Task: estimate the r2SCAN result for tetragonal Nb4O5 [I4/m, no. 87].
Answer: unit-cell volume 198.2 Å³, number of atoms in the cell 18 and volume per atom 11.01 Å³

Task: estimate the MACE-MPA-0 (machine-learned potential) result for tetragonal Sr2HfTaO6 [P4/mcc, no. 124].
Answer: cell volume V 273.1 Å³ and number of atoms in the cell 20

Task: estimate the r2SCAN result for tetragonal RuIrGeSi [P4mm, no. 99].
Answer: volume of the conventional unit cell 53.92 Å³ and number of atoms in the cell 4

Task: estimate the r2SCAN+rVV10 result for Sm3RuGa3 [Cmcm].
Answer: volume of the unit cell 618.2 Å³ and number of atoms in the cell 28

Task: estimate the PBEsol result for TlHfS2Cl [P21/m].
Answer: conventional cell volume 254.9 Å³, number of formula units Z 2 and volume per atom 25.49 Å³

Task: estimate the r2SCAN+rVV10 result for PdAuAgIn [I-4m2].
Answer: volume of the conventional unit cell 136.8 Å³ and number of atoms in the cell 8

Q: What does PET-OMat-S (machine-learned potential) give for tetragonal CdIn2GeN4 [I-42m, no. 121]?
A: The volume of the unit cell is 237.0 Å³ and the number of atoms in the cell is 16.

Q: What does MACE-MPA-0 (machine-learned potential) give for Rb4ZrSe4 [P-43m]?
A: The unit cell volume (9 atoms) is 340.9 Å³.